First-principles data

Y5Rh4Si10 (space group P4/mbm) was studied in r2SCAN, where its nearest neighbours (Si–Si) equals 2.36 Å, its nearest neighbours (Rh–Si) equals 2.37 Å and its nearest neighbours (Y–Si) equals 2.89 Å. antiperovskite Co3PdN was studied in r2SCAN, where its colour CIELAB (L*) equals 80, its colour CIELAB (a*) equals -5, its colour CIELAB (b*) equals 9 and its colour CIELAB (C*) equals 10. Within r²SCAN+U+rVV10, NaFeCl5 (space group C2/c, #15) is found to have an electron mass (at 3° from a) of 4.6 m_e, an electron mass (along b) of 13 m_e and an electron mass (at 3° from the normal to the ab plane) of 24 m_e. Within HSE06, ScHfC2 (space group P6_3/mmc, #194) is found to have a volume of 12.6 Å³ per atom. ordered Cu2In0.5Ga0.5 (space group F-43m, #216) was studied in r2SCAN, where its formation energy equals 0.00 eV per atom. Sr3In2Cl8 (space group C2/m) was studied in r²SCAN+rVV10, where its electron mass (along b) equals 0.54 m_e, its electron mass (at 23° from [101]) equals 0.62 m_e and its electron mass (at 17° from [10−1]) equals 0.82 m_e. La2Co2Al (space group Immm, #71) was studied in MACE-MPA-0 (machine-learned potential) (remark: doubtful: it relaxed to a cell whose proportions differ from the given one's by over 8%), where its lowest optical phonon at the zone centre (negative if imaginary) equals 57.25 cm⁻¹. GaTaO4 (space group C2/m, #12) was studied in r2SCAN, where its bulk modulus equals 198 GPa.